Computed values

compound & space group & theory & long-wavelength limit of the optical refractive index n$_∞$ & electronic part of the relative permittivity (ε$_{el}$) & n(589 nm) & birefringence in the long-wavelength limit & Δn at 589 nm & Abbe's number \\
\hline
hexagonal Eu$_4$OBr$_6$ & P6$_3$mc & r2SCAN+rVV10 shifted to the HSE06 gap & 1.95 & 3.80 & 2.01 & 0.020 & 0.027 & 17 \\